Formula & Space group & Theory & Remark & Result \\
\hline
Ga4GeO4 & No. 36 & DFT-PBEsol & - & unit cell volume (Z = 4) 608.6 Å³ \\
Pb2HfSnO6 & P4/mmm & DFT-PBEsol & - & unit cell volume 136.9 Å³; number of formula units Z 1 \\
Cs2InBr3Cl2 & No. 8 & SG4 & - & unit cell volume 640.0 Å³; number of formula units Z 2 \\
AlTaO4 & Pbcn & DFT (r2SCAN) & - & unit cell volume 240.2 Å³; number of atoms in the cell 24 \\
Ag2FeGaTe4 & No. 115 & r2SCAN+rVV10 & - & unit cell volume (8 atoms) 236.3 Å³ \\
KCr3O8 & No. 12 & r2SCAN+rVV10 & - & unit cell volume 342.0 Å³; number of atoms in the cell 24 \\
Pt2Cu13 & No. 2 & PET-OMAD-S (machine-learned potential) & - & unit cell volume (15 atoms) 178.5 Å³ \\
Bi2Te2Se & C2/m & GFN1-xTB (tight binding) & - & unit cell volume (Z = 2) 284.3 Å³; volume per atom 28.43 Å³ \\
Pt3Cd & No. 221 & GAM & - & unit cell volume (Z = 1) 67.47 Å³; volume per atom 16.87 Å³ \\
ThRu3B2 & No. 191 & DFT (r2SCAN) & - & unit cell volume 81.06 Å³; number of formula units Z 1; volume per atom 13.51 Å³ \\
C12H8ClNO2S2 & No. 2 & r2SCAN+rVV10 & - & unit cell volume (52 atoms) 585.0 Å³ \\
Ni & - & CHGNet 0.3.0 (machine-learned potential) & - & unit cell volume 43.00 Å³; number of atoms in the cell 4 \\
TlPdPuS3 & Cmcm & DFT (r2SCAN) & - & unit cell volume (Z = 4) 561.6 Å³ \\
Pd5InSi & No. 123 & DFT (r2SCAN) & - & unit cell volume (Z = 1) 109.6 Å³ \\
Ba3SrHfO6 & No. 167 & HSEsol & - & unit cell volume (hexagonal axes) 1128 Å³; number of atoms in the cell 66 \\
VPt8 & I4/mmm & PET-OMat-S (machine-learned potential) & - & unit cell volume 274.6 Å³; number of formula units Z 2 \\
NbMn2Rh3 & No. 187 & DFT (r2SCAN) & - & unit cell volume 87.54 Å³; number of atoms in the cell 6 \\
SrCaMn8As4 & No. 10 & DFT (r2SCAN) & doubtful: the cells may be in different spin or electronic states, so their differences needn't come from the stated change & unit cell volume 249.6 Å³; number of formula units Z 1; volume per atom 17.83 Å³ \\
TlTe & No. 225 & DFT-PBE & - & unit cell volume 268.2 Å³; number of formula units Z 4; volume per atom 33.53 Å³ \\
NaZn2BO4 & No. 31 & DFT (r2SCAN) & - & unit cell volume 163.0 Å³; number of formula units Z 2 \\
Co2Al3Ni3 & No. 6 & PET-OMat-S (machine-learned potential) & - & unit cell volume 94.11 Å³; number of formula units Z 1 \\
Sr3Cu2Ga3 & C2/m & DFT (r2SCAN) & - & unit cell volume 402.6 Å³; number of atoms in the cell 16 \\
Mn2VSe4 & C2/m & DFT (r2SCAN) & - & unit cell volume (Z = 2) 286.0 Å³; volume per atom 20.43 Å³ \\
Ag2GaBSe3S & No. 1 & DFT (LDA) & - & unit cell volume (8 atoms) 159.7 Å³; volume per atom 19.96 Å³ \\